Computed values

compound  space group  functional  result
Ge₂Si  P3̄m1  GFN1-xTB (tight binding)  cell volume 140.6 Å³; number of atoms in the cell 6
Al₃CuLa  I4mm  PBEsol  cell volume 191.9 Å³; number of atoms in the cell 10
Al₈Ni₂Rh₄IrAg  Imm2  SOGGA  cell volume (32 atoms) 420.2 Å³; volume per atom 13.13 Å³
CdZn₃Pt₄La₃  Cm  PET-OMAD-S (machine-learned potential)  cell volume 453.1 Å³; number of formula units Z 2
Ta₃ScN₆  R3̄  r2SCAN  cell volume (hexagonal axes) 703.8 Å³; number of atoms in the cell 60
MnMg₂Na₃Se₆  C2/m  r2SCAN  cell volume (24 atoms) 525.1 Å³
VHfN₂  P6̄m2  PBE  cell volume 40.82 Å³; number of atoms in the cell 4
rock salt sodium chloride  -  PBE  cell volume 183.7 Å³; number of atoms in the cell 8; volume per atom 22.96 Å³
Sb (antimony)  I4₁/amd  r2SCAN  cell volume 116.5 Å³; number of atoms in the cell 4
GaSrSiH  P3m1  PBE  cell volume 75.96 Å³; number of atoms in the cell 4; volume per atom 18.99 Å³
ZnCu₂Sr₂  Immm  PET-OMat-S (machine-learned potential)  cell volume 253.9 Å³; number of atoms in the cell 10
Ag₂LaSi₂  Fmmm  r2SCAN+SOC  cell volume (Z = 4) 395.2 Å³; volume per atom 19.76 Å³
C₃Si₅  Cm  PET-MAD-S 1.6 (machine-learned potential)  cell volume 197.6 Å³; number of formula units Z 2
CuCaCl₄  I4/mcm  PBEsol  cell volume (24 atoms) 529.1 Å³
Al₂LuScO₆  I4̄2m  AM05  cell volume (20 atoms) 190.1 Å³; volume per atom 9.503 Å³
YCuZn2  Fm-3m  rSCAN  cell volume 270.9 Å³; number of atoms in the cell 16; volume per atom 16.93 Å³
Zn₃Ni₉B₂C₃  P6̄2m  PBE  cell volume (17 atoms) 163.4 Å³
InMn₂Ti₃  P3m1  r2SCAN  cell volume 99.90 Å³; number of atoms in the cell 6
Cd4Mg3ZnO8  P1  PBEsol  cell volume 220.7 Å³; number of formula units Z 1
Ga2TeS  R3m  HSE06+D3  cell volume (hexagonal axes) 316.8 Å³; number of formula units Z 3
AuCuV  Ama2  PET-OMat-S (machine-learned potential)  cell volume 174.1 Å³; number of formula units Z 4
ZnGa2GeN4  I-4  HSE06  cell volume 181.4 Å³; number of formula units Z 2
GaAlO3  Pna21  r2SCAN  cell volume 381.2 Å³; number of formula units Z 8
AuLaS₂  Pnnm  r2SCAN  cell volume (Z = 2) 205.9 Å³; volume per atom 25.74 Å³
InSc₂YN₄  Cm  SOGGA11  cell volume 200.6 Å³; number of formula units Z 2
Ca2BiNbO6  Amm2  PBE  cell volume 435.4 Å³; number of formula units Z 2
fluorite-type Ga₂Au  -  PBE  cell volume 240.3 Å³; number of formula units Z 4; volume per atom 20.02 Å³
wurtzite lithium fluoride  -  PET-MAD-S 1.6 (machine-learned potential)  cell volume (Z = 2) 39.52 Å³
PtSSe  C2/m  rev-vdW-DF2  cell volume (12 atoms) 232.6 Å³
Al₃PtHf₃Si₂  P6̄2m  PBEsol  cell volume 148.0 Å³; number of atoms in the cell 9
Mo₂WSSe₅  Cm  PET-OMAD-S+D3(BJ) (machine-learned potential)  cell volume 329.1 Å³; number of formula units Z 2; volume per atom 18.28 Å³
AlInPSb  P3m1  PET-OMat-S (machine-learned potential)  cell volume (4 atoms) 112.9 Å³